| compound | space group | theory | result |
|---|---|---|---|
| Bi3Sn2Ba | Pmmn | r2SCAN+rVV10 | electrons per atom (filled shells, Ba 5p) 6.0; band centre from the Fermi level (filled shells, Ba 5p) -13.89 eV; electrons per atom (filled shells, Sn 5s) 1.7; band centre from the Fermi level (filled shells, Sn 5s) -6.67 eV; electrons per atom (filled shells, Sn 5p) 2.5; band centre from the Fermi level (filled shells, Sn 5p) -2.57 eV |
| C12H10Cl2NNaO5 | P-1 | r2SCAN+rVV10 | electrons per atom (filled shells, H 1s) 0.5; band centre from the valence band top (filled shells, H 1s) -6.72 eV; electrons per atom (filled shells, Cl 3p) 5.1; band centre from the valence band top (filled shells, Cl 3p) -3.91 eV |
| CuPt8Ni2 | C2/m | DFT-r2SCAN | electrons per atom (filled shells, Ni 3d) 8.7; band centre from the Fermi level (filled shells, Ni 3d) -2.25 eV; electrons per atom (filled shells, Pt 5d) 9.0; band centre from the Fermi level (filled shells, Pt 5d) -3.49 eV; electrons per atom (filled shells, Cu 3d) 9.7; band centre from the Fermi level (filled shells, Cu 3d) -2.32 eV |
| ordered Hg0.5Zn0.5Te | Pna21 | r2SCAN+rVV10 | electrons per atom (filled shells, Te 5p) 4.9; band centre from the valence band top (filled shells, Te 5p) -2.49 eV |
| CoPbRb2O4 | I-4 | r2SCAN+U | electrons per atom (filled shells, Rb 4p) 6.0; band centre from the valence band top (filled shells, Rb 4p) -10.43 eV; electrons per atom (filled shells, Pb 6s) 1.0; band centre from the valence band top (filled shells, Pb 6s) -7.52 eV; electrons per atom (filled shells, Pb 6p) 1.0; band centre from the valence band top (filled shells, Pb 6p) -3.62 eV |
| GaZn2Ir4Ti | P4/mmm | DFT-r2SCAN | electrons per atom (filled shells, Ti 3d) 2.8; band centre from the Fermi level (filled shells, Ti 3d) -3.07 eV; electrons per atom (filled shells, Ir 5d) 8.2; band centre from the Fermi level (filled shells, Ir 5d) -3.04 eV; electrons per atom (filled shells, Zn 3d) 9.9; band centre from the Fermi level (filled shells, Zn 3d) -7.29 eV |
| Ga2BaO4 | Ama2 | DFT-r2SCAN | electrons per atom (filled shells, Ba 5p) 5.9; band centre from the valence band top (filled shells, Ba 5p) -10.18 eV; electrons per atom (filled shells, Ga 4s) 0.5; band centre from the valence band top (filled shells, Ga 4s) -5.05 eV; electrons per atom (filled shells, Ga 4p) 0.8; band centre from the valence band top (filled shells, Ga 4p) -2.87 eV |
| SnInSrH | P3m1 | r2SCAN+rVV10 | electrons per atom (filled shells, Sn 5p) 3.4; band centre from the valence band top (filled shells, Sn 5p) -2.09 eV; electrons per atom (filled shells, H 1s) 1.3; band centre from the valence band top (filled shells, H 1s) -4.56 eV |
| GaTi5Si2 | I4/mcm | DFT-r2SCAN | electrons per atom (filled shells, Si 3p) 3.1; band centre from the Fermi level (filled shells, Si 3p) -3.16 eV |
| Sn2Rh3La | P6/mmm | DFT-r2SCAN | electrons per atom (filled shells, La 5d) 1.9; band centre from the Fermi level (filled shells, La 5d) -2.56 eV; electrons per atom (filled shells, La 4f) 0.2; band centre from the Fermi level (filled shells, La 4f) -1.72 eV; electrons per atom (filled shells, Rh 4d) 8.4; band centre from the Fermi level (filled shells, Rh 4d) -2.38 eV |
| Zr3YC2S2 | P3m1 | DFT-r2SCAN | electrons per atom (filled shells, Y 4d) 2.0; electrons per atom (filled shells, Zr 4d) 2.9; band centre from the Fermi level (filled shells, Zr 4d) -3.44 eV; electrons per atom (filled shells, C 2p) 3.3; band centre from the Fermi level (filled shells, C 2p) -2.97 eV; electrons per atom (filled shells, S 3p) 4.7 |
| C6H14I4N2O2Zn | P-1 | r2SCAN+rVV10 | electrons per atom (filled shells, C 2p) 2.8; band centre from the valence band top (filled shells, C 2p) -5.33 eV; electrons per atom (filled shells, O 2p) 5.0; band centre from the valence band top (filled shells, O 2p) -5.25 eV; electrons per atom (filled shells, I 5p) 5.6; band centre from the valence band top (filled shells, I 5p) -1.00 eV |